At the HSE06 level, rhombohedral lanthanum gallate shows a magnetic moment per formula unit of 0.00 μB.

According to r²SCAN+rVV10, Bi2ZnO4 (space group P2_1/c, monoclinic) has a magnetic moment per formula unit of 0.00 μB.